DFT results

crystal & symmetry & method & result \\
\hline
Ba$_{2}$BC$_{2}$N$_{2}$(CN) & No. 11 & r2SCAN meta-GGA & volume of the unit cell (18 atoms) 335.7 Å³ \\
IrPtBe$_{3}$ & No. 107 & r2SCAN+rVV10 & unit cell volume 104.3 Å³; number of atoms in the cell 10 \\
Hg$_{3}$Ta$_{2}$O$_{2}$F$_{8}$ & No. 1 & r2SCAN+rVV10 & volume of the unit cell 243.6 Å³; number of formula units Z 1 \\
ZrTiO4 & P2/c & HSE06 hybrid DFT & unit cell volume (12 atoms) 126.1 Å³ \\
AlB2-type tantalum diboride & No. 191 & DFT (PBE) & cell volume (3 atoms) 27.66 Å³ \\
Ru$_7$Ta$_4$CsGe$_2$As$_4$ & I-4m2 & r2SCAN+rVV10 & unit cell volume 671.8 Å³; number of atoms in the cell 36; volume per atom 18.66 Å³ \\
Na$_{2}$H$_{2}$Te & No. 15 & r2SCAN meta-GGA & unit-cell volume 400.6 Å³; number of formula units Z 4 \\
Ca$_{2}$IrH$_{5}$ & No. 107 & PET-OMAD-S (machine-learned potential) & cell volume 181.3 Å³; number of atoms in the cell 16; volume per atom 11.33 Å³ \\
Sc$_{2}$Al$_{3}$BN$_{6}$ & No. 156 & MACE-MPA-0 (machine-learned potential) & volume of the unit cell 133.9 Å³; number of atoms in the cell 12 \\
rutile NiF2 & P42/mnm & DFT-LDA & unit cell volume (6 atoms) 61.80 Å³ \\
Sn$_{2}$Pb$_{2}$SSe$_{3}$ & No. 156 & PET-OMAD-S (machine-learned potential) & unit cell volume 261.9 Å³; number of formula units Z 1; volume per atom 32.73 Å³ \\
Si4GeSn3 & P-43m & TM & conventional cell volume 201.4 Å³; number of atoms in the cell 8 \\
AgPb5Cl12 & C2/m & r2SCAN+rVV10 & cell volume V 1057 Å³; number of formula units Z 2; volume per atom 29.36 Å³ \\
ZrLiAg & No. 129 & DFT (PBEsol) & unit cell volume 108.7 Å³; number of atoms in the cell 6; volume per atom 18.12 Å³ \\
La$_{3}$RhZn$_{3}$SnGe & No. 174 & DFT (PBEsol) & unit cell volume (9 atoms) 198.6 Å³; volume per atom 22.07 Å³ \\
Ba$_{3}$CaSb$_{2}$O & No. 123 & DFT (PBE) & unit cell volume (7 atoms) 298.4 Å³ \\